Ba2ZnTeO6 (space group Fm-3m, cubic), temperature: 600 K
functional: r2SCAN
phonon frequency at which cumulative κ_lat reaches 50% of the total: 81 cm^-1
phonon frequency at which cumulative κ_lat reaches 90% of the total: 495 cm^-1

ScWN3 (space group P2_1/m, monoclinic), temperature: 600 K
functional: r2SCAN
phonon frequency at which cumulative κ_lat reaches 50% of the total: 64 cm^-1
phonon frequency at which cumulative κ_lat reaches 90% of the total: 193 cm^-1

Gd3MoO7 (space group P2_12_12_1, orthorhombic), temperature: 300 K
functional: r2SCAN+U
phonon frequency at which cumulative κ_lat reaches 50% of the total: 39 cm^-1
phonon frequency at which cumulative κ_lat reaches 90% of the total: 216 cm^-1

ordered Mg0.5Cd0.5Se (space group I-42d, tetragonal), temperature: 300 K
functional: r2SCAN+rVV10
phonon frequency at which cumulative κ_lat reaches 50% of the total: 29 cm^-1
phonon frequency at which cumulative κ_lat reaches 90% of the total: 78 cm^-1